Simulation summary

Pt4Pd4Zn (I4/mmm, tetragonal) / PET-OMat-S (machine-learned potential) / unit cell volume: 274.9 Å³ / number of atoms in the cell: 18
Cu / PET-OMat-S (machine-learned potential) / unit cell volume (4 atoms): 47.13 Å³ / volume per atom: 11.78 Å³